Computed values

We ran r2SCAN meta-GGA on monoclinic Pd6Co2Fe in No. 12 and found that its elastic constant (C44) is 96.2 GPa, its elastic constant (C55) is 63.1 GPa, its elastic constant (C66) is 76.2 GPa, its elastic constant (C15) is 30.5 GPa, its elastic constant (C25) is 9.3 GPa and its elastic constant (C35) is -33.0 GPa.
When tetragonal Ga4Zn3AgY2 in No. 115 is calculated with r2SCAN meta-GGA, the elastic constant (C11) is 135 GPa, the elastic constant (C12) is 48.4 GPa, the elastic constant (C13) is 72.5 GPa, the elastic constant (C33) is 136 GPa, the elastic constant (C44) is 47.7 GPa and the elastic constant (C66) is 45.7 GPa.
When Fe5Si in P-3m1 is calculated with r2SCAN meta-GGA, the elastic constant (C11) is 294 GPa, the elastic constant (C12) is 135 GPa, the elastic constant (C13) is 87.1 GPa, the elastic constant (C33) is 386 GPa, the elastic constant (C44) is 51.4 GPa and the elastic constant (C14) is -56.3 GPa.
When tetragonal PtMo4Ta5 in No. 123 is calculated with r2SCAN meta-GGA, the elastic constant (C11) is 392 GPa, the elastic constant (C12) is 183 GPa, the elastic constant (C13) is 157 GPa, the elastic constant (C33) is 415 GPa, the elastic constant (C44) is 62.7 GPa and the elastic constant (C66) is 64.7 GPa.
When monoclinic Sn3SrSe4 in No. 6 is calculated with r2SCAN+rVV10 and r2SCAN, the elastic constant (C44) is 14.2 GPa, the elastic constant (C55) is 12.2 GPa, the elastic constant (C66) is 43.0 GPa, the elastic constant (C15) is 4.6 GPa, the elastic constant (C25) is -1.0 GPa and the elastic constant (C35) is 7.5 GPa.
We ran r2SCAN+rVV10 on monoclinic AuLa4Te2Se in No. 10 and found that its elastic constant (C11) is 96.1 GPa, its elastic constant (C12) is 38.2 GPa, its elastic constant (C13) is 48.4 GPa, its elastic constant (C22) is 98.6 GPa, its elastic constant (C23) is 51.5 GPa and its elastic constant (C33) is 86.9 GPa.
We ran r2SCAN meta-GGA on monoclinic InSrF5 in No. 15 and found that its elastic constant (C11) is 150 GPa, its elastic constant (C12) is 19.8 GPa, its elastic constant (C13) is 51.4 GPa, its elastic constant (C22) is 115 GPa, its elastic constant (C23) is 48.9 GPa and its elastic constant (C33) is 96.3 GPa.
We ran r2SCAN+rVV10 on orthorhombic MnRb2Te2 in No. 72 and found that its elastic constant (C44) is 3.1 GPa, its elastic constant (C55) is 8.6 GPa and its elastic constant (C66) is 4.7 GPa.
When La3IrSi2 in Pnma is calculated with r2SCAN meta-GGA, the elastic constant (C11) is 102 GPa, the elastic constant (C12) is 43.0 GPa, the elastic constant (C13) is 45.3 GPa, the elastic constant (C22) is 114 GPa, the elastic constant (C23) is 53.8 GPa and the elastic constant (C33) is 67.8 GPa.
When TiMnP in Pnma is calculated with r2SCAN meta-GGA, the elastic constant (C44) is 136 GPa, the elastic constant (C55) is 118 GPa and the elastic constant (C66) is 160 GPa.
When tetragonal Fe2NbTi3 in No. 123 is calculated with r2SCAN meta-GGA, the elastic constant (C11) is 222 GPa, the elastic constant (C12) is 48.2 GPa, the elastic constant (C13) is 76.2 GPa, the elastic constant (C33) is 227 GPa, the elastic constant (C44) is 71.5 GPa and the elastic constant (C66) is 44.4 GPa.
We ran r2SCAN meta-GGA on double perovskite TmSr2SbO6 and found that its elastic constant (C11) is 254 GPa, its elastic constant (C12) is 114 GPa, its elastic constant (C13) is 94.3 GPa, its elastic constant (C22) is 253 GPa, its elastic constant (C23) is 80.9 GPa and its elastic constant (C33) is 281 GPa.
When Pb2TmSbO6 in C2/m is calculated with r2SCAN meta-GGA, the elastic constant (C44) is 46.8 GPa, the elastic constant (C55) is 77.3 GPa, the elastic constant (C66) is 53.4 GPa, the elastic constant (C15) is 11.5 GPa, the elastic constant (C25) is -21.2 GPa and the elastic constant (C35) is 0.5 GPa.
We ran r2SCAN meta-GGA on Mn3Co in P-1 and found that its elastic constant (C11) is 258 GPa, its elastic constant (C12) is 34.5 GPa, its elastic constant (C13) is 23.0 GPa, its elastic constant (C22) is 227 GPa, its elastic constant (C23) is 51.6 GPa and its elastic constant (C33) is 246 GPa.
When Hf3PdAu2Al3 in P-62m is calculated with r2SCAN meta-GGA, the elastic constant (C11) is 241 GPa, the elastic constant (C12) is 102 GPa, the elastic constant (C13) is 119 GPa, the elastic constant (C33) is 240 GPa and the elastic constant (C44) is 100 GPa.
We ran r2SCAN meta-GGA on Hf3Zr3Al2 in R32 and found that its elastic constant (C11) is 179 GPa, its elastic constant (C12) is 64.4 GPa, its elastic constant (C13) is 72.7 GPa, its elastic constant (C33) is 172 GPa, its elastic constant (C44) is 65.6 GPa and its elastic constant (C14) is 11.0 GPa.